| compound | symmetry | theory | mean Bader basin volume (Nb) [Å³] | mean Bader basin volume (Co) [Å³] | mean Bader basin volume (B) [Å³] |
|---|---|---|---|---|---|
| NbCo₁₀B₃ | Fm3̄m, #225 | r2SCAN | 12.3 | 10.6 | 7.5 |